## AlB3N4 (space group Imm2)
PBE+D3(BJ) results
unit cell volume: 157.5 Å³
number of formula units Z: 2

## orthorhombic AlAu3Sr2 (space group Pmm2)
r2SCAN results
unit cell volume (6 atoms): 153.3 Å³
volume per atom: 25.55 Å³

## monoclinic Mg5NbO6 (space group C2/m)
vdW-DF2 results
remark: doubtful: a missing or small moment may come from starting with too little spin, or none
unit cell volume (Z = 2): 249.8 Å³

## rhombohedral AlAs6Ga5 (space group R3)
PBEsol results
unit cell volume (hexagonal axes, 36 atoms): 818.7 Å³

## triclinic Cl2IRbSn (space group P-1)
PBEsol results
unit cell volume: 354.6 Å³
number of atoms in the cell: 10

## monoclinic Al4As2Se3 (space group Pc)
r2SCAN+rVV10 results
unit cell volume (Z = 8): 1727 Å³

## monoclinic Cd2CsKPo2S (space group Cm)
rev-vdW-DF2 results
unit cell volume (Z = 2): 525.4 Å³

## Sc2Pt3Zn (space group P-3m1)
HISS+SOC results
unit cell volume (6 atoms): 98.83 Å³
volume per atom: 16.47 Å³